formula; space group; theory; result
Sc5HfGa6; Immm; DFT-r2SCAN; "interband contribution to ε2 at 0.5 eV 33; interband contribution to ε2 at 0.75 eV 25; interband contribution to ε2 at 1 eV 28; interband contribution to ε2 at 1.25 eV 35; interband contribution to ε2 at 1.5 eV 38; interband contribution to ε2 at 2 eV 26"
Sr2Pd2Au; Immm; DFT-r2SCAN; "interband contribution to ε2 at 3 eV 7.5; interband contribution to ε2 at 5 eV 5.1"
In6SnBi; P4/mmm; DFT-r2SCAN; "interband contribution to ε2 at 0.5 eV 144; interband contribution to ε2 at 0.75 eV 103; interband contribution to ε2 at 1 eV 61; interband contribution to ε2 at 1.25 eV 47; interband contribution to ε2 at 1.5 eV 30; interband contribution to ε2 at 2 eV 19"
Hf5TaRu4; P4/mmm; DFT-r2SCAN; "interband contribution to ε2 at 3 eV 16; interband contribution to ε2 at 5 eV 13"
Sc2HfRh; Cmcm; DFT-r2SCAN; "interband contribution to ε2 at 3 eV 11; interband contribution to ε2 at 5 eV 8.1"
La2Pt4Al5; Fmmm; DFT-r2SCAN; "interband contribution to ε2 at 0.5 eV 75; interband contribution to ε2 at 0.75 eV 47; interband contribution to ε2 at 1 eV 33; interband contribution to ε2 at 1.25 eV 21; interband contribution to ε2 at 1.5 eV 18; interband contribution to ε2 at 2 eV 18"
KTi3Bi5; P6/mmm; r2SCAN+rVV10; "interband contribution to ε2 at 0.5 eV 32; interband contribution to ε2 at 0.75 eV 15; interband contribution to ε2 at 1 eV 12; interband contribution to ε2 at 1.25 eV 20; interband contribution to ε2 at 1.5 eV 12; interband contribution to ε2 at 2 eV 8.1"
Ba4PtAg; P4/mmm; DFT-r2SCAN; "interband contribution to ε2 at 3 eV 4.2; interband contribution to ε2 at 5 eV 3.1"
SnSbSe3; R3m; r2SCAN+rVV10; "interband contribution to ε2 at 3 eV 25; interband contribution to ε2 at 5 eV 5.4"
La3Au4Al4; Immm; DFT-r2SCAN; "interband contribution to ε2 at 3 eV 7.4; interband contribution to ε2 at 5 eV 8.7"
TiPd4Zn2In; P4/mmm; DFT-r2SCAN; "interband contribution to ε2 at 3 eV 15; interband contribution to ε2 at 5 eV 6.8"
SrRu4P12; Im-3; DFT-r2SCAN; "interband contribution to ε2 at 3 eV 13; interband contribution to ε2 at 5 eV 16"
MgRh3Ga2; P6/mmm; DFT-r2SCAN; "interband contribution to ε2 at 3 eV 6.4; interband contribution to ε2 at 5 eV 5.5"
NiIr2Sn4; R-3m; DFT-r2SCAN; "interband contribution to ε2 at 3 eV 13; interband contribution to ε2 at 5 eV 9.4"
BaSrAgAu; Amm2; DFT-r2SCAN; "interband contribution to ε2 at 0.5 eV 37; interband contribution to ε2 at 0.75 eV 35; interband contribution to ε2 at 1 eV 22; interband contribution to ε2 at 1.25 eV 18; interband contribution to ε2 at 1.5 eV 14; interband contribution to ε2 at 2 eV 7.6"
SrCuAu4In2; R-3m; DFT-r2SCAN; "interband contribution to ε2 at 3 eV 8.5; interband contribution to ε2 at 5 eV 4.5"
Sc2MgPd4Al; P4/mmm; DFT-r2SCAN; "interband contribution to ε2 at 3 eV 7.6; interband contribution to ε2 at 5 eV 8.5"
La2NiGa6; Fm-3m; DFT-r2SCAN; "interband contribution to ε2 at 3 eV 14; interband contribution to ε2 at 5 eV 9.5"
ZrTi2Ir3; P4/mmm; DFT-r2SCAN; "interband contribution to ε2 at 0.5 eV 61; interband contribution to ε2 at 0.75 eV 49; interband contribution to ε2 at 1 eV 41; interband contribution to ε2 at 1.25 eV 27; interband contribution to ε2 at 1.5 eV 25; interband contribution to ε2 at 2 eV 35"
Pd3Cu2Al; Cmmm; DFT-r2SCAN; "interband contribution to ε2 at 0.5 eV 61; interband contribution to ε2 at 0.75 eV 39; interband contribution to ε2 at 1 eV 32; interband contribution to ε2 at 1.25 eV 25; interband contribution to ε2 at 1.5 eV 24; interband contribution to ε2 at 2 eV 15"
LaAu10Bi; Pmmm; DFT-r2SCAN; "interband contribution to ε2 at 3 eV 11; interband contribution to ε2 at 5 eV 6.1"
PdAg4Au; C2/m; DFT-r2SCAN; "interband contribution to ε2 at 3 eV 6.5; interband contribution to ε2 at 5 eV 4.2"
Pd7Cu2Au3; Fmmm; DFT-r2SCAN; "interband contribution to ε2 at 0.5 eV 71; interband contribution to ε2 at 0.75 eV 44; interband contribution to ε2 at 1 eV 34; interband contribution to ε2 at 1.25 eV 28; interband contribution to ε2 at 1.5 eV 23; interband contribution to ε2 at 2 eV 16"
Pd8GaAs2; Immm; DFT-r2SCAN; "interband contribution to ε2 at 3 eV 12; interband contribution to ε2 at 5 eV 6.6"